Compound & Symmetry & Method & Result \\
\hline
AlSiCN & P3m1 & r²SCAN+rVV10 & volume of the unit cell 42.40 Å³; number of atoms in the cell 4 \\
L10 NiCu & - & MEAM (force field) & volume of the unit cell (2 atoms) 22.70 Å³; volume per atom 11.35 Å³ \\